Computed values

Rb$_2$LiRuF$_6$ in #225 by r²SCAN → cell volume V 559.6 Å³, number of formula units Z 4, volume per atom 13.99 Å³
Na7Bi3O10 in C2 by r²SCAN → cell volume V 530.0 Å³, number of formula units Z 2
L21 Ru$_2$FeSn by PBEsol → cell volume V 232.4 Å³, number of atoms in the cell 16, volume per atom 14.52 Å³
RhY4SeS2 in P2/m by r²SCAN → cell volume V 181.7 Å³, number of formula units Z 1